Computed values

crystal  symmetry  functional  result
tetragonal Ba1 Ir1 Zn3  P4/nmm, tetragonal  DFT-r2SCAN  interband imaginary permittivity ε″ at 3 eV 8.0; interband imaginary permittivity ε″ at 5 eV 8.2
monoclinic Ag7 Ba2 Ga2  C2/m, monoclinic  DFT-r2SCAN  interband imaginary permittivity ε″ at 0.5 eV 79; interband imaginary permittivity ε″ at 0.75 eV 67; interband imaginary permittivity ε″ at 1 eV 42; interband imaginary permittivity ε″ at 1.25 eV 30; interband imaginary permittivity ε″ at 1.5 eV 22; interband imaginary permittivity ε″ at 2 eV 13
orthorhombic Bi1 In2 Mg4  Cmcm, orthorhombic  DFT-r2SCAN  interband imaginary permittivity ε″ at 3 eV 13; interband imaginary permittivity ε″ at 5 eV 2.3
Mg2Rh2Si  P4/mbm  DFT-r2SCAN  interband imaginary permittivity ε″ at 0.5 eV 8.9; interband imaginary permittivity ε″ at 0.75 eV 9.1; interband imaginary permittivity ε″ at 1 eV 11; interband imaginary permittivity ε″ at 1.25 eV 6.9; interband imaginary permittivity ε″ at 1.5 eV 7.1; interband imaginary permittivity ε″ at 2 eV 14
monoclinic Ge2 Sc6 Se1 Te3  C2/m, monoclinic  DFT-r2SCAN  interband imaginary permittivity ε″ at 3 eV 10; interband imaginary permittivity ε″ at 5 eV 7.6
Ag3BrCl3  P21/m  r2SCAN+rVV10  interband imaginary permittivity ε″ at 0.5 eV 8.1; interband imaginary permittivity ε″ at 0.75 eV 27; interband imaginary permittivity ε″ at 1 eV 8.4; interband imaginary permittivity ε″ at 1.25 eV 2.8; interband imaginary permittivity ε″ at 1.5 eV 1.6; interband imaginary permittivity ε″ at 2 eV 0.36
orthorhombic Pt4 Sc2 Si1 Sn1  Amm2, orthorhombic  DFT-r2SCAN  interband imaginary permittivity ε″ at 3 eV 15; interband imaginary permittivity ε″ at 5 eV 11
monoclinic Au1 Pd2 Y3  P21/m, monoclinic  DFT-r2SCAN  interband imaginary permittivity ε″ at 3 eV 8.1; interband imaginary permittivity ε″ at 5 eV 6.1
MgCo4Sn6  I-42m  DFT-r2SCAN  interband imaginary permittivity ε″ at 3 eV 21; interband imaginary permittivity ε″ at 5 eV 12
Y2NbIr4Ga3  P-4m2  DFT-r2SCAN  interband imaginary permittivity ε″ at 3 eV 14; interband imaginary permittivity ε″ at 5 eV 9.7
cubic Bi12 La1 Rh4  Im-3, cubic  r2SCAN+rVV10  interband imaginary permittivity ε″ at 0.5 eV 52; interband imaginary permittivity ε″ at 0.75 eV 31; interband imaginary permittivity ε″ at 1 eV 42; interband imaginary permittivity ε″ at 1.25 eV 48; interband imaginary permittivity ε″ at 1.5 eV 37; interband imaginary permittivity ε″ at 2 eV 33
orthorhombic Cu1 La2 Pd1 Zn4  Amm2, orthorhombic  DFT-r2SCAN  interband imaginary permittivity ε″ at 0.5 eV 82; interband imaginary permittivity ε″ at 0.75 eV 46; interband imaginary permittivity ε″ at 1 eV 33; interband imaginary permittivity ε″ at 1.25 eV 28; interband imaginary permittivity ε″ at 1.5 eV 22; interband imaginary permittivity ε″ at 2 eV 25